Simulation summary

Na2AgPS4 in I-4 | r2SCAN | enthalpy of formation: -0.79 eV atom⁻¹
Ba6As3Se in P21/c | r2SCAN+rVV10 | enthalpy of formation: -1.40 eV atom⁻¹
YTiS3 in P21/c | r2SCAN | enthalpy of formation: -1.94 eV atom⁻¹
LiCa2AuN2 in P42/mnm | r2SCAN | enthalpy of formation: -0.76 eV atom⁻¹
Co2GaB in C2/c | r2SCAN | enthalpy of formation: -0.18 eV atom⁻¹
KH3Se2O6 in Pbcn | HSE06+D3 | enthalpy of formation: -1.09 eV atom⁻¹; vs measured: formation enthalpy -1329.1 kJ/mol (polycrystal, 298.15 K, solution calorimetry)
C16H22O10Pb2 in P-1 | r2SCAN+rVV10 | enthalpy of formation: -0.56 eV atom⁻¹
rhombohedral Bi2Se3 in R-3m | revTPSS | enthalpy of formation: -0.42 eV atom⁻¹; vs measured: formation enthalpy -33.5 kcal/mol (298 K, high-temperature calorimetry)
Co3Ga2Ge2 in Immm | r2SCAN | enthalpy of formation: -0.09 eV atom⁻¹
Al3O3N in R-3m | r2SCAN | enthalpy of formation: -2.77 eV atom⁻¹
BaGa2Ge2 in P-3m1 | rev-vdW-DF2 (remark: doubtful: it includes the strain energy of another functional's geometry) | enthalpy of formation: -0.36 eV atom⁻¹
GaAl2NP2 in P3m1 | HSE06 | enthalpy of formation: -0.54 eV atom⁻¹
Ba2SmInTe5 in Cmc21 | LAK | enthalpy of formation: -1.48 eV atom⁻¹
AgScTe2 in P-3m1 | r2SCAN+rVV10 | enthalpy of formation: -0.93 eV atom⁻¹
TlBi in P21/m | r2SCAN+rVV10 | enthalpy of formation: 0.01 eV atom⁻¹
Nb3V3Rh2 in Pmm2 | r2SCAN | enthalpy of formation: -0.27 eV atom⁻¹
BaSrCa4O6 in C2/m | PBEsol | enthalpy of formation: -2.88 eV atom⁻¹
Ag2Al2SSe3 in C2 | r2SCAN | enthalpy of formation: -0.79 eV atom⁻¹
LaRh in Cmcm | rev-vdW-DF2 | enthalpy of formation: -0.73 eV atom⁻¹; vs measured: formation enthalpy -113 kJ/mol, or -0.584 eV/atom (298 K, high temperature calorimetry)
CaYCuTe3 in Cmcm | r2SCAN+rVV10 | enthalpy of formation: -1.34 eV atom⁻¹
Si4C3Ge in I-42m | PET-MAD-S 1.6 (machine-learned potential) | enthalpy of formation: 0.10 eV atom⁻¹
CsRbThSrS4 in P2/m | HSE06 | enthalpy of formation: -1.97 eV atom⁻¹
CoPtNi4Si6 in Pmm2 | r2SCAN | enthalpy of formation: -0.42 eV atom⁻¹
C6H4BF3O2 in P21/c | r2SCAN+rVV10 | enthalpy of formation: -0.86 eV atom⁻¹
VFe2Pt6 in Fmmm | r2SCAN | enthalpy of formation: -0.43 eV atom⁻¹
K2CaCl4 in C2/m | vdW-DF3-opt2 | enthalpy of formation: -2.36 eV atom⁻¹
Sc3NiCu2Zn3 in P-62m | r2SCAN | enthalpy of formation: -0.36 eV atom⁻¹
Ta3C2As in P63/mmc | PET-OMat-S (machine-learned potential) | enthalpy of formation: -0.57 eV atom⁻¹
PdInSn in Ima2 | r2SCAN+rVV10 | enthalpy of formation: -0.41 eV atom⁻¹
La2Ag3Sn6 in I4mm | PBEsol | enthalpy of formation: -0.43 eV atom⁻¹
Pd0.733Zn0.267Cu in Pm-3m, random substitutional alloy | r2SCAN (remark: The cell didn't keep the structure that is given, since its atoms lie 0.32 Å (rms) from their sites and it was strained by 10%, so its values are those of a distorted form) | enthalpy of formation: -0.18 eV atom⁻¹
SrGa3Al4 in P4/mmm | r2SCAN | enthalpy of formation: -0.24 eV atom⁻¹